rhombohedral Rb2MgVBr6 (space group R-3m, No. 166) was studied in r²SCAN+U+rVV10, where its net moment per formula unit equals 0.00 μB. Within r²SCAN, tetragonal LiBa2Ag3Bi4 (space group P-4m2, No. 115) is found to have a net moment per formula unit of 0.00 μB. monoclinic CeGaSe2 (space group P2_1/m, No. 11) was studied in r²SCAN, where its total magnetic moment equals 0.00 μB/formula unit. cubic thallium manganese fluoride (space group Pm-3m, No. 221) was studied in mBJ, where its net magnetic moment equals 0.00 μB/formula unit. Within r²SCAN, tetragonal MnCoFeNi5 (space group P4/mmm, No. 123) (remark: another spin order may be lower) is found to have a magnetic moment of 11.97 μB per formula unit. orthorhombic copper tungsten selenide (space group Pma2, No. 28) was studied in r²SCAN+D4, where its total magnetic moment equals 0.00 μB/formula unit. Within r²SCAN, cubic Cs2LiLuI6 (space group Fm-3m, No. 225) is found to have a total moment μ_tot of 0.00 μB per formula unit. Within r²SCAN, tetragonal Li5CuBi2 (space group P-4m2, No. 115) is found to have a net magnetic moment of 0.00 μB per formula unit. monoclinic yttrium pentaphosphide (space group P2_1/m, No. 11) was studied in r²SCAN, where its net moment per formula unit equals 0.00 μB. monoclinic Zr8GeSi7 (space group Pm, No. 6) was studied in r²SCAN, where its net magnetisation per formula unit equals 0.00 Bohr magnetons. Within HSE06, tetragonal Rb2MgMnF6 (space group P4/mmm, No. 123) (remark: not the ground state) is found to have a total spin moment per formula unit of 5.0 μB. Within r²SCAN, tetragonal RbCrSe (space group P4/nmm, No. 129) is found to have a net moment of 0.00 μB/formula unit. Within r²SCAN, monoclinic La2CoNi (space group P2_1/m, No. 11) is found to have a total spin moment of 0.00 μB per formula unit. cubic Pa2TcGa (space group Fm-3m, No. 225) was studied in r²SCAN, where its net moment per formula unit equals 0.00 μB. Within r²SCAN+rVV10, orthorhombic thorium monosilicide (space group Pnma, No. 62) is found to have a magnetic moment of 0.00 μB per formula unit. orthorhombic Cu3FeSe2S2 (space group Cmm2, No. 35) was studied in optB88-vdW (remark: another spin order may be lower), where its net moment per formula unit equals 3.01 μB. K3Mo4O12 (space group C2/m) was studied in r²SCAN+U, where its magnetic moment equals 0.00 μB/formula unit. Within PBE, rhombohedral Hf2Cr3Fe (space group R-3m, No. 166) is found to have a net magnetic moment of 0.83 μB per formula unit. orthorhombic Tl2AgSeBr (space group Pnma, No. 62) was studied in HSE06+D3, where its net magnetisation per formula unit equals 0.00 Bohr magnetons. FeOsAs4 (space group P21212) was studied in r²SCAN, where its magnetic moment equals 0.00 μB/formula unit. tetragonal Eu4H9 (space group I4/mmm, No. 139) was studied in r²SCAN, where its magnetic moment equals 26.98 μB/formula unit. Within r²SCAN, triclinic Sc2Zr5GeSe14 (space group P-1, No. 2) is found to have a magnetic moment of 0.00 μB per formula unit. rhombohedral Ba3Y2P4 (space group R32, No. 155) was studied in r²SCAN, where its total spin moment equals 0.00 μB/formula unit. orthorhombic Sr3TiTaO7 (space group Imm2, No. 44) was studied in r²SCAN+U, where its net moment equals 0.67 μB/formula unit. Within r²SCAN, orthorhombic SrPdTl2 (space group Cmcm, No. 63) is found to have a magnetic moment of 0.00 μB/formula unit. Within HSE06, monoclinic iron tetrafluoride (space group P2_1/c, No. 14) is found to have a net magnetic moment of 0.00 μB per formula unit. Within PBEsol, Fe3Co10Pd (space group P3m1) (remark: another spin order may be lower) is found to have a total spin moment per formula unit of 23.12 μB. Ne63Ag (space group Fm-3m) was studied in rev-vdW-DF2 (remark: the magnetic order is undecided), where its total spin moment equals 1.00 μB per formula unit. orthorhombic Zr3GaC (space group Cmcm, No. 63) was studied in r²SCAN, where its total spin moment equals 0.00 μB per formula unit. Within rev-vdW-DF2, monoclinic SrSb2 (space group P2_1/m, No. 11) is found to have a magnetic moment of 0.00 μB/formula unit. Within r²SCAN, tetragonal LiV2MoRh4Sb4 (space group P-42m, No. 111) is found to have a net magnetic moment of 0.00 μB per formula unit. monoclinic beryllium titanate (space group Cc, No. 9) was studied in r²SCAN, where its net moment equals 0.00 μB/formula unit.